crystal  space group  method  shear modulus G [GPa]  Young modulus [GPa]  Poisson's ratio (μ)  D_calc [g/cm³]  hydrostatic bulk modulus [GPa]  universal anisotropy index A^U  measured
BaAlF5  P212121  r²SCAN  28.2  70.3  0.25  4.59  42.2  1.5  density = 4.53 g/cm³ (α, orthorhombic, powder)
La8Ag2Sn  C2/m, #12  r²SCAN  14.9  39.5  0.33  6.79  37.0  0.48  -
PbCeV2O8  I-4m2, #119  r²SCAN  34.1  93.0  0.36  5.48  108  5.0  -
A15 Mo3Os  -  r²SCAN  128  337  0.32  12.9  306  0.32  density = 13.1 g/cm³ (approximate)